{"compound": "Zn2Hg2SSe3", "space_group": "P3m1", "method": "HSE", "cell volume V [Å³]": 202.9, "number of formula units Z": 1}
{"compound": "Hf3TaO", "space_group": "Pm-3m, no. 221", "method": "PET-OMat-S (machine-learned potential)", "cell volume V (5 atoms) [Å³]": 87.68}
{"compound": "CsRb2At3", "space_group": "P-3m1, no. 164", "method": "optB88-vdW", "cell volume V [Å³]": 335.6, "number of formula units Z": 1}
{"compound": "LaPt2Ag2", "space_group": "Fmmm", "method": "optPBE-vdW", "cell volume V [Å³]": 430.3, "number of formula units Z": 4}
{"compound": "NaTaO3", "space_group": "R3c, no. 161", "method": "MACE-MPA-0 (machine-learned potential)", "cell volume V (hexagonal axes) [Å³]": 367.6, "number of atoms in the cell": 30, "volume per atom [Å³]": 12.25}
{"compound": "Nd4InSbS9", "space_group": "P43212", "method": "optB88-vdW", "cell volume V [Å³]": 2908, "number of atoms in the cell": 120}
{"compound": "YRuGa", "space_group": "P-6m2", "method": "r²SCAN", "cell volume V (3 atoms) [Å³]": 58.48}
{"compound": "lonsdaleite Ge", "method": "GFN1-xTB (tight binding)", "cell volume V (4 atoms) [Å³]": 97.36, "volume per atom [Å³]": 24.34}